Calculations on monoclinic AlSiNSeF2 [Pm] with r2SCAN+rVV10 yield a net magnetization of 0.00 μ_B/atom.
With PBEsol+U, we obtain for Ba2HfZrP4 [P2/m] a N(E) within ~0.2 eV of E_F of 0.187 states/eV per atom.